DFT results

We ran EAM (force field) on Au3Cu (#44) and found that its conventional cell volume is 121.3 Å³ and its number of formula units Z is 2.
We ran DFT (PBE) on ScInGa2O6 (#146) and found that its unit-cell volume (hexagonal axes, 30 atoms) is 338.3 Å³.
When CuMnO2 (#2) is calculated with DFT (PBEsol), the unit cell volume (Z = 1) is 44.66 Å³.
We ran DFT (PBEsol) on Ga5NAs4 (#119) and found that its volume of the conventional unit cell is 399.0 Å³ and its number of formula units Z is 2.
When Fe4Al (I4/m) is calculated with PET-OMat-S (machine-learned potential), the unit cell volume is 120.1 Å³ and the number of formula units Z is 2.
When RuAg2O2F4 (#12) is calculated with LDA+U, the unit-cell volume (18 atoms) is 231.1 Å³ and the volume per atom is 12.84 Å³.
When HfSe2 (Fddd) is calculated with hybrid DFT (HSE06), the cell volume is 1889 Å³ and the number of formula units Z is 24.
We ran rSCAN on IrC (#194) and found that its volume of the unit cell is 40.73 Å³, its number of formula units Z is 2 and its volume per atom is 10.18 Å³.